## Ti2Ni-type PdMg2
r2SCAN results
absorption of a small sphere in water (400 to 700 nm): 22 μm²/μm³
absorption of a small sphere in water (700 to 1350 nm): 3.1 μm²/μm³